DFT results

Compound & Space group & Method & DOS effective mass of electrons m$_{de}$ [m_e] & Hole density-of-states effective mass [m_e] \\
\hline
tetragonal MgHfN$_2$ & I4$_1$/amd & r²SCAN, without spin-orbit coupling, at 300 K & 0.38 & 1.37 \\